Simulation summary

Q: What does r2SCAN meta-GGA give for WNb6Ta (P4/mmm, #123)?
A: The worst-axis ρ_0λ is 5.03 ×10⁻¹⁶ Ω m².

Q: What does r2SCAN+U give for CrMgCaNaSi4O12 (C2, #5)?
A: The avg. Bader charge (Na) is 0.89 e, the avg. Bader charge (Ca) is 1.63 e, the avg. Bader charge (Mg) is 1.77 e, the avg. Bader charge (Cr) is 1.95 e, the avg. Bader charge (Si) is 3.32 e and the avg. Bader charge (O) is -1.63 e.

Task: estimate the r2SCAN meta-GGA result for Al2Bi2SrO7 (R32, #155).
Answer: dimensionless Fröhlich coupling strength for electrons 4.91, stabilisation energy of the electron polaron 180 meV and mean energy of the longitudinal polar phonons 33 meV

Q: What does HSE06 hybrid DFT give for VTiSrO5 (C2/c, #15)?
A: The highest V on-site moment magnitude within atom-centered spheres is 0.72 μ_B.

Task: estimate the r2SCAN meta-GGA result for Ag2SiS3 (Cmc21, #36).
Answer: maximum e_33 over all directions 0.25 C/m², maximum longitudinal piezoelectric strain coefficient 7.8 pC/N, maximum piezoelectric strain constant in shear 21.3 pC/N, magnitude of d_h 2.4 pC/N, maximum longitudinal piezoelectric voltage coefficient g_33* 94.3 mV m/N and (k_t²)_max 1.1 %

Q: What does r2SCAN meta-GGA give for a (100) slab of NiLaAsH (P4/nmm, #129) (NSP calculation)?
A: The work function is 3.27 eV.

Task: estimate the r2SCAN+rVV10 result for Cu5SbCl12 (C2/m, #12).
Answer: m_e* along b 16 m_e and electron effective mass in a direction tilted 2 degrees from the c axis 19 m_e

Q: What does DD-RSH-CAM give for a N-on-O substitution (NO) in Na8CsB21O36 (I-4, #82) (on the 8g position, fractional coordinates 0.07, 0.2, 0.53)?
A: The (2+/+) charge transition level above the VBM is 0.60 eV, the (2+/+) charge transition level below the CBM is 9.05 eV, the (+/0) charge transition level above the VBM is 2.16 eV, the (+/0) charge transition level below the CBM is 7.48 eV, the (0/-) charge transition level above the VBM is 5.07 eV and the (0/-) charge transition level below the CBM is 4.58 eV.

Q: What does r2SCAN meta-GGA give for LaTi2Ni2 (I4/mmm)?
A: The σ_abs/V for a small spherical nanoparticle in water at λ = 400–700 nm is 15 μm²/μm³ and the σ_abs/V for a small spherical nanoparticle in water at λ = 700–1350 nm is 5.4 μm²/μm³.

Task: estimate the r2SCAN meta-GGA result for Te (P3121, #152).
Answer: wavenumber of the lowest-lying optical phonon at the Brillouin zone centre (negative if imaginary) 81.51 cm-1

Q: What does r2SCAN meta-GGA give for V2RhBaO8 (P-3, #147)?
A: The Néel point is 19 K, the mean-field transition temperature T_MF is 27 K, the Weiss constant θ is 21 K, the width of the magnon spectrum is 20 meV, the spin-wave velocity v_sw (maximum) is 2.5 km/s and the lowest magnon velocity is 1.7 km/s.

Task: estimate the r2SCAN + SOC result for electron carriers in Sn4SrTe5 (Immm, #71) (remark: The undoped crystal's own electrons and holes change the coefficient by 10 μV/K or more up to 10¹⁸ per cm³ at 600 K and up to 10¹⁹ at 900 K, and the second set's often at heavier doping and lower temperature too. Those values hang on the gap, and on giving electrons and holes the same relaxation time. r2SCAN usually makes a gap too narrow. HSE06 gives these bands a gap of 0.48 eV).
Answer: largest ratio of power factor to scattering time at 300 K 15 ×10¹⁰ W/(m K² s), largest ratio of power factor to scattering time at 600 K 60 ×10¹⁰ W/(m K² s) and largest ratio of power factor to scattering time at 900 K 120 ×10¹⁰ W/(m K² s)

Q: What does r2SCAN with HSE06 band edges give for P vacancy in SrCaZnP2 (Cmc21) (site 4a at 0 0.42 0.8) (remark: further charges may be stable)?
A: The ZPL energy for electron capture by the +2 charge state is 0.85 eV, the d_FC (electron capture, initial charge state +2) is 0.61 eV, the mean phonon energy E_ph for capture of an electron by the +2 charge state is 12 meV, the lower bound on the Huang–Rhys factor S for electron capture in charge state +2 is 53.1 and the classical ΔE_b for nonradiative electron capture at charge +2 is 0.02 eV.

Q: What does HSE06 hybrid DFT give for C6H14ClEuN10O7 (P-1, #2)?
A: The calculated minimum direct band gap is 2.19 eV.

Task: estimate the r2SCAN meta-GGA result for PtEr (Pnma, #62).
Answer: ω_p 4.09 eV, rms electron group velocity at E_F 5.14 ×10⁵ m/s, electrical resistivity times electron MFP 16.0 ×10⁻¹⁶ Ω m², ω_p,min 3.38 eV, largest intraband plasma frequency 4.58 eV and ρλ product along the best axis 13.0 ×10⁻¹⁶ Ω m²

Q: What does r2SCAN with HSE06 band edges give for a Fe-on-Mg substitution (FeMg) in MgSiAsP (I212121, #24) (optimal growth conditions for forming the defect)?
A: The charge-state +2 formation energy (E_F at the VB maximum) is 1.15 eV, the charge-state +1 formation energy (E_F at the VB maximum) is 0.67 eV, the charge-state 0 formation energy (E_F at the VB maximum) is 1.12 eV, the charge-state -1 formation energy (E_F at the VB maximum) is 2.79 eV and the charge-state -2 formation energy (E_F at the VB maximum) is 5.60 eV.